Calculated properties

Task: estimate the revPBE+D3 result for B2 YIr (space group Pm-3m).
Answer: spin magnetic moment of Ir 0.00 μ_B